DFT results

BaAl₂SnO₆ (space group R3); MACE-MPA-0 (machine-learned potential); unit-cell volume (hexagonal axes): 353.9 Å³; number of atoms in the cell: 30
TiBr₄ (space group Pa3̄); r2SCAN+D4; unit-cell volume (40 atoms): 1417 Å³; volume per atom: 35.42 Å³